Calculated properties

compound, space group, theory, remark, result
NaTl₂US₄, "P2/m, no. 10", r2SCAN+rVV10, -, magnetic moment per formula unit 0.00 μB
Ti3MoAlCo, Amm2, r2SCAN, another spin order may be lower, total spin moment 0.61 μB/formula unit
NaCl-type plutonium arsenide, -, HSE06, other calculations of this phase find no net moment, M_tot 5.0 μB per formula unit
Al2Rh2Ni3Ag, P-4m2, mBEEF, another spin order may be lower, net moment per formula unit 1.72 μB
L12 Fe₃Ge, -, r2SCAN, -, total magnetic moment per formula unit 7.87 μB
TiAlO₃, "R3c, no. 161", PBE+U, another spin order may be lower, total magnetic moment 1.0 μB per formula unit
YGa, Cmcm, r2SCAN+rVV10, -, total magnetic moment 0.3 μB per formula unit
Fe3Co4Cu, P4/mmm, LDA, another spin order may be lower, magnetic moment 13.93 μB per formula unit
La₂Mn₃AuSi₄, "P4̄m2, no. 115", r2SCAN, another spin order may be lower, net magnetic moment 11.44 μB per formula unit
Cu₄As₆N₁₂O, "I4̄3m, no. 217", PBEsol, another spin order may be lower, M_tot 2.69 μB per formula unit
rock-salt YN, Fm-3m, r2SCAN, -, magnetic moment per formula unit 0.00 μB
Co₅CuAl₄, "P4/mmm, no. 123", PBEsol, another spin order may be lower, magnetic moment per formula unit 0.71 μB
KNaMgGeO4, Pca21, r2SCAN+rVV10, -, magnetic moment 0.00 μB/formula unit
Y₃Fe₇B₂, "R3̄m, no. 166", r2SCAN, -, magnetic moment 0.00 μB/formula unit
Co₂Ni₃, "C2/m, no. 12", r2SCAN, -, total magnetic moment 5.79 μB/formula unit
TiMoFeRu₃GaGe, "P4/nmm, no. 129", r2SCAN, the magnetic order is undecided, total spin moment 0.00 μB/formula unit
SrRuO₅, "P1̄, no. 2", r2SCAN, -, total magnetic moment per formula unit 0.00 μB
RuFe₂Ni, "P4/mmm, no. 123", PBEsol, another spin order may be lower, total spin moment 5.11 μB per formula unit
TaV₂In, "R3̄m, no. 166", r2SCAN, -, magnetic moment 0.1 μB/formula unit
Fe₂Co₅Ni, "I4/mmm, no. 139", LDA, -, total spin moment 12.3 μB per formula unit
Ta2Co3Ru, R-3m, PBEsol, doubtful, total magnetic moment 0.45 μB/formula unit
Cs2SrAu4, Pbam, PBE, -, magnetic moment 0.00 μB per formula unit
AuTiF₆, "Cmmm, no. 65", r2SCAN, -, magnetic moment per formula unit 0.00 μB
K₂PdBi, "Cmcm, no. 63", r2SCAN+rVV10, the magnetic order is undecided, M_tot 0.41 μB per formula unit
CuPdF₄, "Pc, no. 7", r2SCAN, -, magnetic moment 0.00 μB/formula unit
SiB₄S₄, "I4̄, no. 82", r2SCAN+rVV10, -, M_tot 0.00 μB per formula unit
HgIn₄Te₇, "C2, no. 5", r2SCAN+rVV10, -, magnetic moment per formula unit 0.00 μB
Fe₃AlO₆, "R32, no. 155", r2SCAN+U, -, total spin moment 0.00 μB/formula unit
CaAu₂, "Imma, no. 74", r2SCAN+rVV10, -, total magnetic moment per formula unit 0.00 μB
ZnGa₄As₄S, "R3m, no. 160", r2SCAN, -, M_tot 0.00 μB per formula unit
GaNbMoO₇, "P1, no. 1", r2SCAN+rVV10, -, total magnetic moment per formula unit 0.00 μB
Bi₁₂NiTa₃O₂₈, "P1, no. 1", HSEsol, the magnetic order is undecided, magnetic moment 1.00 μB per formula unit